First-principles data

vdW-DF-C09 gives InGaTe5 (space group I-4) a unit cell volume (Z = 2) of 450.1 Å³ and a volume per atom of 32.15 Å³.